DFT results

We ran r2SCAN on FeGe4Y2 in Amm2, #38 and found that its mean Bader atomic volume of yttrium is 15.8 Å³, its mean Bader atomic volume of iron is 13.8 Å³ and its mean Bader atomic volume of germanium is 23.0 Å³.
We ran r2SCAN on AuPZr2 in R-3m, #166 and found that its modulus of rigidity (G) is 53.4 GPa, its Young's modulus E is 141 GPa, its Poisson ratio (ν) is 0.32, its crystal density is 8.50 g cm⁻³, its K is 130 GPa and its elastic anisotropy (universal index) is 2.0.
We ran HSE06 on the Ga-As pair (GaSi–AsSi) in zinc-blende GeSi (alloy with ordered site occupancy) (remark: As_Si–Ga_Si(0) can rearrange into a lower defect) and found that its complex binding energy for Fermi energy at the valence band edge (energy cost of separating the pair) is 0.29 eV, its complex binding energy for Fermi energy at mid-gap (energy cost of separating the pair) is 0.29 eV, its complex binding energy for Fermi energy at the conduction band edge (energy cost of separating the pair) is 0.29 eV and its complex binding energy for neutral defects (energy cost of separating the pair) is 1.39 eV.
When electrons in the conduction band of Cu3KSe2 in C2/m, #12 is calculated with r²SCAN + spin-orbit coupling (remark: The undoped crystal's own electrons and holes change the coefficient by 10 μV/K or more up to 10¹⁸ per cm³ at 600 K and up to 10¹⁹ at 900 K, and the second set's often at heavier doping and lower temperature too. Those values hang on the gap, and on giving electrons and holes the same relaxation time. r2SCAN usually makes a gap too narrow. HSE06 gives these bands a gap of 1.02 eV), the Seebeck coefficient at 300 K and a carrier concentration of 1e+18 cm⁻³ is -289 μV/K, the Seebeck coefficient at 300 K and a carrier concentration of 1e+19 cm⁻³ is -123 μV/K and the Seebeck coefficient at 300 K and a carrier concentration of 1e+20 cm⁻³ is -41 μV/K.
We ran r2SCAN on BaCuF8Na2 in P-1, #2 and found that its electron band mass is 11.00 m0.
We ran r²SCAN+rVV10 on BiInMg in Pnma, #62 and found that its In 5s PDOS at EF (states/eV/In atom) is 0.060, its In 5p PDOS at EF (states/eV/In atom) is 0.25, its Bi 6s PDOS at EF (states/eV/Bi atom) is 0.054 and its Bi 6p PDOS at EF (states/eV/Bi atom) is 0.11.
We ran r²SCAN+rVV10 on Ca2Si (001) (Pnma) on OsAl2 (110) (I4/mmm) and found that its work of separation per unit area is 2.08 J/m², its shortest film–substrate distance is 2.50 Å and its interfacial dipole energy is -2.06 eV.
We ran r2SCAN on Co4ScZn in F-43m, #216 and found that its volume is 12.9 A^3/atom.
When lithium metagermanate in Cmc2_1, #36 (300 K) is calculated with r2SCAN, the phonon thermal conductivity in the a direction inside one 100 nm grain is 5.6 W m-1 K-1, the intragrain lattice thermal conductivity along b for a grain size of 100 nm is 7.1 W m-1 K-1 and the κL along c in a single 100 nm grain is 11 W m-1 K-1.
We ran r2SCAN on AcB2O6Sc in R-3, #148 and found that its bandgap pressure coefficient αP is 32.7 meV/GPa, its theoretical volume deformation potential of the band gap aV is -4.11 eV, its theoretical dE_g^dir/d ln V is -4.51 eV and its K is 126 GPa.
We ran r²SCAN+D3(BJ) on Br2S2Zr in C2/m, #12 (+2% biaxial strain parallel to (001)) and found that its volume is 27.2 A^3/atom.
We ran r²SCAN+U on manganese difluoride in P-31m, #162 and found that its magnetic moment per atom is 0.56 μB per atom.
When Ca2Ge3Pt2 in Cmcm, #63 is calculated with r2SCAN, the mean Bader atomic volume of calcium is 13.2 Å³, the mean Bader atomic volume of platinum is 23.2 Å³ and the mean Bader atomic volume of germanium is 21.2 Å³.
When electrons in the conduction band of Ge2O7SrZr in C2, #5 is calculated with HSE06 + spin-orbit coupling, the Seebeck coefficient at 600 K and a carrier concentration of 1e+18 cm⁻³ is -490 μV/K, the Seebeck coefficient at 600 K and a carrier concentration of 1e+19 cm⁻³ is -294 μV/K and the Seebeck coefficient at 600 K and a carrier concentration of 1e+20 cm⁻³ is -122 μV/K.
We ran r²SCAN + spin-orbit coupling on p-type carriers in BaRh2Si9 in C2/c, #15 (remark: The undoped crystal's own electrons and holes change the coefficient by 10 μV/K or more up to 10¹⁹ per cm³ at 300 K, up to 10²⁰ at 600 K and up to 10²⁰ at 900 K, and the second set's often at heavier doping and lower temperature too. Those values hang on the gap, and on giving electrons and holes the same relaxation time. HSE06 gives these bands a gap of 0.33 eV) and found that its Seebeck coefficient at 300 K and a carrier concentration of 1e+18 cm⁻³ is 203 μV/K, its Seebeck coefficient at 300 K and a carrier concentration of 1e+19 cm⁻³ is 293 μV/K, its Seebeck coefficient at 300 K and a carrier concentration of 1e+20 cm⁻³ is 161 μV/K and its Seebeck coefficient at 300 K and a carrier concentration of 1e+21 cm⁻³ is 57 μV/K.
We ran AM05 on Co2Cu2Ti3 in I4/mmm, #139 (at 9 gigapascals) and found that its near-Fermi-level density of states (DOS, window half-width ≈ 0.2 eV) is 0.878 states/eV per atom and its maximum site-projected spin moment is 0.001 μ_B.
When Al2HfPt4Sc in P-6m2, #187 is calculated with r2SCAN, the principal component of the electric field gradient at the scandium site is -2.57 ×10²¹ V/m², the asymmetry parameter η of the Sc EFG tensor is 0.00, the Sc quadrupolar coupling magnitude is 13.7 MHz, the frequency of the uppermost Sc NQR line is 2.93 MHz, the principal component of the electric field gradient at the hafnium site is -14.9 ×10²¹ V/m² and the asymmetry parameter η of the Hf EFG tensor is 0.00.
We ran r2SCAN on GaV7 in I4/mmm, #139 and found that its plasma frequency ωp is 2.94 eV, its square root of the mean-square Fermi velocity is 2.50 ×10⁵ m/s, its ρ0λ product is 15.4 ×10⁻¹⁶ Ω m², its minimum unscreened plasma frequency is 2.28 eV, its largest principal plasma frequency is 3.22 eV and its ρ × λ (best axis) is 13.3 ×10⁻¹⁶ Ω m².
We ran r²SCAN+rVV10 with HSE06 band edges on a bilayer with GaS on top of SnS (remark: this method failed a lab check: barrier for holes) and found that its hole barrier from SnS into GaS is 1.736 eV.
When tungstic oxide in P4/nmm, #129 (+1.5% [001]/[110] shear strain) is calculated with HSE06, the theoretical lowest direct bandgap is 1.770 eV, the elastic strain energy is 0.597 meV atom⁻¹ and the shear component of the stress tensor is 0.913 GPa. In experiments on unstrained WO3 (P21/c), the smallest direct gap is 3.5 eV (direct optical gap, photoelectrochemical).
When a N substitutional on O (NO) in O7SeTe2 in Pmn2_1, #31 (4b (0.16, 0.43, 0.24)) is calculated with r²SCAN+rVV10 with HSE06 band edges, the no. of unpaired e⁻ (charge +3) is 0.00, the no. of unpaired e⁻ (charge +2) is 1, the no. of unpaired e⁻ (charge +1) is 0.00 and the no. of unpaired e⁻ (charge -1) is 0.00.
We ran r2SCAN on MgPd2Sc in Fm-3m, #225 and found that its volume is 16.9 A^3/atom.
When a-Si0.684N0.316:H (21 at.% H, density 2.555 g/cm³) is calculated with r²SCAN+rVV10 (remark: a learned potential made the glass), the harmonic heat capacity at 500 K is 1.01 J/(g K) and the harmonic heat capacity at 600 K is 1.08 J/(g K).
When CoFe2PdPt4 in P4mm, #99 is calculated with r2SCAN, the μ_Co is 2.23 μ_B and the μ_Pd is 0.21 μ_B.
We ran r²SCAN+rVV10 on RaCdOSe in P63mc and found that its electron occupation of the 4d subshell per cadmium atom is 10, its mean energy of the filled cadmium 4d states measured from the valence band edge is -7.28 eV, its electron occupation of the 2p subshell per oxygen atom is 5.4, its mean energy of the filled oxygen 2p states measured from the valence band edge is -0.95 eV, its electron occupation of the 4p subshell per selenium atom is 5.2 and its mean energy of the filled selenium 4p states measured from the valence band edge is -1.55 eV.
When BaAg5 (10-10) (P6/mmm) on CuBSe2 (110) (I-42d) is calculated with r²SCAN+rVV10 (remark: this method failed a lab check: work of separation), the work of separation per unit area is 1.05 J/m².
We ran HSE06 + spin-orbit coupling on the InAs1−xSbx (x = 0.125)/In0.0625Al0.9375As0.5625Sb0.4375 interface, pseudomorphic on GaSb(001) and found that its electron barrier from InAs0.875Sb0.125 into In0.0625Al0.9375As0.5625Sb0.4375 is 1.06 eV, its hole barrier from InAs0.875Sb0.125 into In0.0625Al0.9375As0.5625Sb0.4375 is 0.0900 eV, its theoretical band gap Eg of InAs0.875Sb0.125 is 0.135 eV and its theoretical band gap Eg of In0.0625Al0.9375As0.5625Sb0.4375 is 1.28 eV.
When Li4CuNI2 in Immm is calculated with PET-MAD-S 1.6 (machine-learned potential), the min. optical phonon freq. at Γ (imag. as negative) is 52.42 cm-1.
When Ti6InAl in P-6m2 is calculated with r2SCAN, the electron occupation of the 3p subshell per aluminum atom is 2.7 and the centroid of the occupied Al 3p PDOS (EF = 0) is -2.24 eV.
We ran r2SCAN on La2Pd6Sb3 in P-62m, #189 and found that its principal component of the electric field gradient at the lanthanum site is 3.34 ×10²¹ V/m², its asymmetry parameter η of the La EFG tensor is 0.00, its La quadrupolar coupling magnitude is 16.6 MHz, its frequency of the uppermost La NQR line is 3.56 MHz, its principal component of the electric field gradient at the antimony site is -2.99 ×10²¹ V/m² and its asymmetry parameter η of the Sb EFG tensor is 0.94.
We ran r²SCAN+U on CrO5SrV in C2/c, #15 and found that its Sr phonon band center is 136 cm-1, its Cr phonon band center is 288 cm-1, its V phonon band center is 421 cm-1 and its O phonon band center is 436 cm-1.
When Bi2In3Sr in C2/m, #12 is calculated with r²SCAN+rVV10, the enthalpy of formation is -0.33 eV per atom.